compound; symmetry; theory; remark; result
In2Te2Se; I4_1md; HSE06 + spin-orbit coupling; -; undoped conductivity over relaxation time (900 K) 0.00010 ×10¹⁸ per Ω m s
SnMgAg2Te4; I-42m; r2SCAN + spin-orbit coupling; The undoped crystal's own electrons and holes change the coefficient by 10 μV/K or more up to 10¹⁹ per cm³ at 600 K and up to 10¹⁹ at 900 K, and the second set's often at heavier doping and lower temperature too. Those values, of which some even have their sign reversed, hang on the gap, and on giving electrons and holes the same relaxation time. r2SCAN usually makes a gap too narrow. HSE06 gives these bands a gap of 0.64 eV; "undoped conductivity over relaxation time (a, 300 K) 0.0062 ×10¹⁸ per Ω m s; undoped conductivity over relaxation time (a, 600 K) 0.20 ×10¹⁸ per Ω m s; undoped conductivity over relaxation time (a, 900 K) 0.94 ×10¹⁸ per Ω m s; undoped conductivity over relaxation time (c, 300 K) 0.0052 ×10¹⁸ per Ω m s; undoped conductivity over relaxation time (c, 600 K) 0.16 ×10¹⁸ per Ω m s; undoped conductivity over relaxation time (c, 900 K) 0.67 ×10¹⁸ per Ω m s"
CuAgS; Cmcm; HSE06 + spin-orbit coupling; -; "undoped conductivity over relaxation time (a, 600 K) 0.00029 ×10¹⁸ per Ω m s; undoped conductivity over relaxation time (a, 900 K) 0.018 ×10¹⁸ per Ω m s; undoped conductivity over relaxation time (b, 900 K) 0.011 ×10¹⁸ per Ω m s; undoped conductivity over relaxation time (c, 600 K) 0.00018 ×10¹⁸ per Ω m s; undoped conductivity over relaxation time (c, 900 K) 0.0099 ×10¹⁸ per Ω m s"
rutile SnO2; -; r2SCAN + spin-orbit coupling; -; "undoped conductivity over relaxation time (a, 900 K) 8.6e-05 ×10¹⁸ per Ω m s; undoped conductivity over relaxation time (c, 900 K) 9.9e-05 ×10¹⁸ per Ω m s"
CaSr2AsN; Imma; r2SCAN + spin-orbit coupling; The undoped crystal's own electrons and holes change the coefficient by 10 μV/K or more up to 10¹⁸ per cm³ at 900 K, and the second set's often at heavier doping and lower temperature too. Those values hang on the gap, and on giving electrons and holes the same relaxation time. r2SCAN usually makes a gap too narrow. HSE06 gives these bands a gap of 1.09 eV; "undoped conductivity over relaxation time (a, 600 K) 0.0034 ×10¹⁸ per Ω m s; undoped conductivity over relaxation time (a, 900 K) 0.066 ×10¹⁸ per Ω m s; undoped conductivity over relaxation time (b, 600 K) 0.0013 ×10¹⁸ per Ω m s; undoped conductivity over relaxation time (b, 900 K) 0.028 ×10¹⁸ per Ω m s; undoped conductivity over relaxation time (c, 600 K) 0.0023 ×10¹⁸ per Ω m s; undoped conductivity over relaxation time (c, 900 K) 0.050 ×10¹⁸ per Ω m s"
BaP3; C2/m; HSE06 + spin-orbit coupling; -; "undoped conductivity over relaxation time (600 K) 0.00012 ×10¹⁸ per Ω m s; undoped conductivity over relaxation time (900 K) 0.0092 ×10¹⁸ per Ω m s"
C7H6CuIN4; C2; r2SCAN + spin-orbit coupling; "The undoped crystal's own electrons and holes change the coefficient by 10 μV/K or more up to 10¹⁸ per cm³ at 900 K, and the second set's often at heavier doping and lower temperature too. Those values hang on the gap, and on giving electrons and holes the same relaxation time. r2SCAN usually makes a gap too narrow. HSE06 gives these bands a gap of 2.79 eV; The holes are so heavy that they may hop rather than move in bands, which the calculation assumes"; undoped conductivity over relaxation time (900 K) 0.00023 ×10¹⁸ per Ω m s
α-ZrI2; P2_1/m; r2SCAN + spin-orbit coupling; The undoped crystal's own electrons and holes change the coefficient by 10 μV/K or more up to 10¹⁸ per cm³ at 300 K, up to 10²⁰ at 600 K and up to 10²⁰ at 900 K, and the second set's often at heavier doping and lower temperature too. Those values, of which some even have their sign reversed, hang on the gap, and on giving electrons and holes the same relaxation time. r2SCAN usually makes a gap too narrow; "undoped conductivity over relaxation time (third, 300 K) 0.0099 ×10¹⁸ per Ω m s; undoped conductivity over relaxation time (third, 600 K) 0.33 ×10¹⁸ per Ω m s; undoped conductivity over relaxation time (third, 900 K) 1.1 ×10¹⁸ per Ω m s"
Ga2ZnSe4; P-42m; r2SCAN + spin-orbit coupling; -; "undoped conductivity over relaxation time (a, 900 K) 0.00038 ×10¹⁸ per Ω m s; undoped conductivity over relaxation time (c, 900 K) 0.00034 ×10¹⁸ per Ω m s"
ZrCu2Te3; C2/m; r2SCAN + spin-orbit coupling; The undoped crystal's own electrons and holes change the coefficient by 10 μV/K or more up to 10¹⁹ per cm³ at 300 K, up to 10²⁰ at 600 K and up to 10²⁰ at 900 K, and the second set's often at heavier doping and lower temperature too. Those values, of which some even have their sign reversed, hang on the overlap, and on giving electrons and holes the same relaxation time. r2SCAN can close a real gap. HSE06 gives these bands a gap of 0.19 eV; "undoped conductivity over relaxation time (300 K) 4.0 ×10¹⁸ per Ω m s; undoped conductivity over relaxation time (600 K) 6.8 ×10¹⁸ per Ω m s; undoped conductivity over relaxation time (900 K) 9.8 ×10¹⁸ per Ω m s"
MgSrBaAsP; Cmc2_1; HSE06 + spin-orbit coupling; -; undoped conductivity over relaxation time (900 K) 0.00052 ×10¹⁸ per Ω m s
Sn4Sr4O11; Pm; r2SCAN + spin-orbit coupling; The undoped crystal's own electrons and holes change the coefficient by 10 μV/K or more up to 10¹⁹ per cm³ at 600 K and up to 10²⁰ at 900 K, and the second set's often at heavier doping and lower temperature too. Those values, of which some even have their sign reversed, hang on the gap, and on giving electrons and holes the same relaxation time. r2SCAN usually makes a gap too narrow. HSE06 gives these bands a gap of 0.64 eV; "undoped conductivity over relaxation time (300 K) 0.0044 ×10¹⁸ per Ω m s; undoped conductivity over relaxation time (600 K) 0.23 ×10¹⁸ per Ω m s; undoped conductivity over relaxation time (900 K) 1.0 ×10¹⁸ per Ω m s"
Bi2Sr4O; P2_1/m; r2SCAN + spin-orbit coupling; The undoped crystal's own electrons and holes change the coefficient by 10 μV/K or more up to 10¹⁹ per cm³ at 600 K and up to 10²⁰ at 900 K, and the second set's often at heavier doping and lower temperature too. Those values, of which some even have their sign reversed, hang on the gap, and on giving electrons and holes the same relaxation time. r2SCAN usually makes a gap too narrow. HSE06 gives these bands a gap of 0.14 eV; "undoped conductivity over relaxation time (best conducting, 300 K) 0.023 ×10¹⁸ per Ω m s; undoped conductivity over relaxation time (best conducting, 600 K) 0.36 ×10¹⁸ per Ω m s; undoped conductivity over relaxation time (best conducting, 900 K) 1.2 ×10¹⁸ per Ω m s; undoped conductivity over relaxation time (second, 300 K) 0.021 ×10¹⁸ per Ω m s; undoped conductivity over relaxation time (second, 600 K) 0.32 ×10¹⁸ per Ω m s; undoped conductivity over relaxation time (second, 900 K) 0.99 ×10¹⁸ per Ω m s"
ordered Bi2Te1.5Se1.5; Cm; HSE06 + spin-orbit coupling; -; "undoped conductivity over relaxation time (best conducting, 300 K) 0.051 ×10¹⁸ per Ω m s; undoped conductivity over relaxation time (best conducting, 600 K) 1.1 ×10¹⁸ per Ω m s; undoped conductivity over relaxation time (best conducting, 900 K) 3.7 ×10¹⁸ per Ω m s; undoped conductivity over relaxation time (second, 300 K) 0.046 ×10¹⁸ per Ω m s; undoped conductivity over relaxation time (second, 600 K) 1.0 ×10¹⁸ per Ω m s; undoped conductivity over relaxation time (second, 900 K) 3.5 ×10¹⁸ per Ω m s"
Ti2TlC; P63/mmc; r2SCAN + spin-orbit coupling; The undoped crystal's own electrons and holes change the coefficient by 10 μV/K or more up to 10²¹ per cm³ at 300 K, up to 10²¹ at 600 K and up to 10²¹ at 900 K, and the second set's often at heavier doping and lower temperature too. Those values hang on the overlap, and on giving electrons and holes the same relaxation time. r2SCAN can close a real gap. HSE06 gives these bands no gap; "undoped conductivity over relaxation time (a, 300 K) 340 ×10¹⁸ per Ω m s; undoped conductivity over relaxation time (a, 600 K) 340 ×10¹⁸ per Ω m s; undoped conductivity over relaxation time (a, 900 K) 340 ×10¹⁸ per Ω m s; undoped conductivity over relaxation time (c, 300 K) 56 ×10¹⁸ per Ω m s; undoped conductivity over relaxation time (c, 600 K) 58 ×10¹⁸ per Ω m s; undoped conductivity over relaxation time (c, 900 K) 59 ×10¹⁸ per Ω m s"
ordered Hg0.2Cd0.8S; R3m; r2SCAN + spin-orbit coupling; The undoped crystal's own electrons and holes change the coefficient by 10 μV/K or more up to 10¹⁸ per cm³ at 900 K, and the second set's often at heavier doping and lower temperature too. Those values hang on the gap, and on giving electrons and holes the same relaxation time. r2SCAN usually makes a gap too narrow. HSE06 gives these bands a gap of 1.54 eV; "undoped conductivity over relaxation time (a, 600 K) 0.00059 ×10¹⁸ per Ω m s; undoped conductivity over relaxation time (a, 900 K) 0.021 ×10¹⁸ per Ω m s; undoped conductivity over relaxation time (c, 600 K) 0.00042 ×10¹⁸ per Ω m s; undoped conductivity over relaxation time (c, 900 K) 0.014 ×10¹⁸ per Ω m s"
CsLaZnTe3; Cmcm; r2SCAN + spin-orbit coupling; -; "undoped conductivity over relaxation time (a, 900 K) 0.00024 ×10¹⁸ per Ω m s; undoped conductivity over relaxation time (b, 900 K) 1.9e-05 ×10¹⁸ per Ω m s; undoped conductivity over relaxation time (c, 900 K) 5.9e-05 ×10¹⁸ per Ω m s"
PbSe3; P2_1/m; HSE06 + spin-orbit coupling; -; "undoped conductivity over relaxation time (third, 300 K) 0.0013 ×10¹⁸ per Ω m s; undoped conductivity over relaxation time (third, 600 K) 0.16 ×10¹⁸ per Ω m s; undoped conductivity over relaxation time (third, 900 K) 0.92 ×10¹⁸ per Ω m s"
Ba2Te3; P-1; HSE06 + spin-orbit coupling; -; "undoped conductivity over relaxation time (best conducting, 900 K) 0.0087 ×10¹⁸ per Ω m s; undoped conductivity over relaxation time (second, 900 K) 0.0012 ×10¹⁸ per Ω m s; undoped conductivity over relaxation time (third, 900 K) 0.00066 ×10¹⁸ per Ω m s"
RhSbS4; C2/m; r2SCAN + spin-orbit coupling; The undoped crystal's own electrons and holes change the coefficient by 10 μV/K or more up to 10¹⁸ per cm³ at 900 K, and the second set's often at heavier doping and lower temperature too. Those values hang on the gap, and on giving electrons and holes the same relaxation time. r2SCAN usually makes a gap too narrow. HSE06 gives these bands a gap of 1.69 eV; "undoped conductivity over relaxation time (600 K) 5.8e-05 ×10¹⁸ per Ω m s; undoped conductivity over relaxation time (900 K) 0.0066 ×10¹⁸ per Ω m s"
ordered Bi2Te2.5Se0.5; C2/m; HSE06 + spin-orbit coupling; -; "undoped conductivity over relaxation time (300 K) 24 ×10¹⁸ per Ω m s; undoped conductivity over relaxation time (600 K) 28 ×10¹⁸ per Ω m s; undoped conductivity over relaxation time (900 K) 33 ×10¹⁸ per Ω m s"
TaNiB2; Pnma; r2SCAN + spin-orbit coupling; The undoped crystal's own electrons and holes change the coefficient by 10 μV/K or more up to 10²¹ per cm³ at 300 K, up to 10²¹ at 600 K and up to 10²¹ at 900 K, and the second set's often at heavier doping and lower temperature too. Those values hang on the overlap, and on giving electrons and holes the same relaxation time. r2SCAN can close a real gap. HSE06 gives these bands no gap; "undoped conductivity over relaxation time (300 K) 180 ×10¹⁸ per Ω m s; undoped conductivity over relaxation time (600 K) 180 ×10¹⁸ per Ω m s; undoped conductivity over relaxation time (900 K) 190 ×10¹⁸ per Ω m s"
AgNbP2O8; C2/m; r2SCAN + spin-orbit coupling; The holes are so heavy that they may hop rather than move in bands, which the calculation assumes; "undoped conductivity over relaxation time (best conducting, 900 K) 0.00035 ×10¹⁸ per Ω m s; undoped conductivity over relaxation time (second, 900 K) 8e-05 ×10¹⁸ per Ω m s; undoped conductivity over relaxation time (third, 900 K) 3.9e-05 ×10¹⁸ per Ω m s"
SnHgAg2TeSe3; Cm; r2SCAN + spin-orbit coupling; The undoped crystal's own electrons and holes change the coefficient by 10 μV/K or more up to 10¹⁹ per cm³ at 300 K, up to 10²⁰ at 600 K and up to 10²⁰ at 900 K, and the second set's often at heavier doping and lower temperature too. Those values, of which some even have their sign reversed, hang on the gap, and on giving electrons and holes the same relaxation time. r2SCAN can close a real gap. HSE06 gives these bands a gap of 0.23 eV; "undoped conductivity over relaxation time (best conducting, 300 K) 1.1 ×10¹⁸ per Ω m s; undoped conductivity over relaxation time (best conducting, 600 K) 2.9 ×10¹⁸ per Ω m s; undoped conductivity over relaxation time (best conducting, 900 K) 5.2 ×10¹⁸ per Ω m s; undoped conductivity over relaxation time (second, 300 K) 0.50 ×10¹⁸ per Ω m s; undoped conductivity over relaxation time (second, 600 K) 1.7 ×10¹⁸ per Ω m s; undoped conductivity over relaxation time (second, 900 K) 3.4 ×10¹⁸ per Ω m s"